DFT results

Calculations on K5AlW6O22 in C2 with r²SCAN yield an electron density of states mass of 3.0 m_e, an effective density of conduction states at 300 K of 1.3e+20 per cm³, a distance to the next conduction band of 0.05 eV, a hole mass of 34 m_e, a hole density of states mass of 11 m_e and an effective density of valence states at 300 K of 9.6e+20 per cm³.
Calculations on orthorhombic Sr₄Bi₂S in Cmce with r²SCAN+rVV10 yield an electron density of states mass of 0.14 m_e, an effective density of conduction states at 300 K of 1.3e+18 per cm³, a distance to the next conduction band of 0.49 eV, a hole mass of 0.78 m_e, a hole density of states mass of 0.94 m_e and an effective density of valence states at 300 K of 2.3e+19 per cm³.